Task: estimate the r2SCAN result for Ca<sub>2</sub>RhRuSi<sub>2</sub> (P-4m2, #115).
Answer: real part of the dielectric constant at a wavelength of 633 nm 1.0 and imaginary part of the dielectric function at 633 nm 15

Task: estimate the r2SCAN result for SrCaFeO3Cl (P4/nmm).
Answer: largest site-resolved magnetic moment 3.59 Bohr magnetons, net magnetization 0.00 T and energy of the lowest non-ferromagnetic order relative to the ferromagnetic state -259.4 meV per magnetic atom

Q: What does r²SCAN+rVV10 give for Bi<sub>2</sub>CaMg<sub>2</sub> (P-3m1, #164) (remark: without LO-TO splitting)?
A: The highest phonon wavenumber at q = 0 (without LO–TO splitting) is 242 cm⁻¹.

Task: estimate the HSE06 result for substitutional Cr on the Ga site (Cr<sub>Ga</sub>) in AlGaO<sub>3</sub> (R32, #155) (remark: further charges may be stable).
Answer: ZPL energy for electron capture by the +1 charge state 4.66 eV, structural relaxation energy after a defect of charge +1 captures an electron 1.22 eV, mean phonon energy ħω for electron capture at q = +1 89 meV, Huang–Rhys factor (lower bound) for electron capture in the +1 charge state 13.7, classical electron capture barrier ΔE<sub>b</sub> (initial charge +1) 2.43 eV and peak emission energy E<sub>em</sub> for electron capture at charge +1 (if radiative) 3.44 eV

Q: What does r2SCAN give for Ga<sub>3</sub>Ge<sub>2</sub>La<sub>2</sub> (C2/m, #12)?
A: The intensity reflection coefficient at 450 nm is 53 %, the intensity reflection coefficient at 550 nm is 53 %, the intensity reflection coefficient at 633 nm is 52 % and the intensity reflection coefficient at 650 nm is 52 %.

Task: estimate the r2SCAN result for CaLa2B10O19 (C2).
Answer: Ca phonon band center 222 cm⁻¹, La phonon band center 133 cm⁻¹, B phonon band center 885 cm⁻¹ and O phonon band center 570 cm⁻¹

Task: estimate the vdW-DF-cx result for Ni3S2 (R32).
Answer: spin moment per Ni atom 0.00 Bohr magnetons

Task: estimate the GW (G0W0 from r²SCAN) result for aluminum oxide (Al<sub>2</sub>O<sub>3</sub>) (C2/m, #12).
Answer: Z(VBM) 0.81 and QP weight at the CBM 0.86

Q: What does r²SCAN+rVV10 give for AgSc<sub>5</sub>Se<sub>8</sub> (F-43m, #216)?
A: The maximum phonon wavenumber is 308 cm⁻¹, the frequency of the uppermost LO branch as q → 0 is 308 cm⁻¹, the arithmetic mean of the phonon frequencies is 159 cm⁻¹, the first-moment Debye temperature is 304 K, the widest phononic band gap is 17 cm⁻¹ and the zero-point energy is 29.5 meV atom⁻¹.

Task: estimate the r²SCAN+rVV10 result for AlGaSb<sub>2</sub> (I-42d, #122).
Answer: compressive thermal stress along a per unit temperature rise in a fixed cell at 300 K 0.93 MPa/K, thermal pressure coefficient along the b axis at 300 K 0.93 MPa/K and thermal pressure coefficient along the c axis at 300 K 0.91 MPa/K

Task: estimate the r²SCAN+rVV10 result for Cu2PdSiTe4 (I-42m).
Answer: unscreened plasma energy of the conduction electrons 2.98 eV, energy of the lowest-lying plasmon 15.23 eV, total solar absorptance of an opaque surface 60 %, T<sub>vis</sub> of a 10 nm film 61 %, hyperbolic window width 0.00 eV and average interband contribution to Im(ε) in the 800–2500 nm range 16

Q: What does r²SCAN+rVV10 give for Cl<sub>6</sub>Cs<sub>4</sub>Mg (R-3c, #167)?
A: The bulk elastic modulus is 18 GPa.

Task: estimate the r²SCAN+U result for CaFeO<sub>6</sub>Te (P312, #149).
Answer: electron mass m* in the basal (ab) plane 2.6 mₑ and m<sub>e</sub>* along c 3.9 mₑ

Task: estimate the r²SCAN with HSE06 band edges result for substitutional Cl on the O site (Cl<sub>O</sub>) in tetragonal calcium tungsten oxide (at the chemical potential limit most favorable to the defect) (remark: further charges may be stable).
Answer: defect formation enthalpy with the Fermi energy at midgap 1.47 eV

Task: estimate the r2SCAN result for Fe<sub>5</sub>Ir<sub>3</sub> (Cmmm, #65).
Answer: interband ε<sub>2</sub> at 0.5 eV 82, interband ε<sub>2</sub> at 0.75 eV 57, interband ε<sub>2</sub> at 1 eV 38, interband ε<sub>2</sub> at 1.25 eV 30, interband ε<sub>2</sub> at 1.5 eV 23 and interband ε<sub>2</sub> at 2 eV 21

Q: What does r²SCAN+SOC give for Sn2SeS3 (Cm) (remark: The undoped crystal's own electrons and holes change the coefficient by 10 μV/K or more up to 10¹⁸ per cm³ at 900 K, and the second set's often at heavier doping and lower temperature too. Those values hang on the gap, and on giving electrons and holes the same relaxation time. r2SCAN usually makes a gap too narrow. HSE06 gives these bands a gap of 1.79 eV)?
A: The thermoelectric power of the undoped crystal at 900 K is -454 uV/K.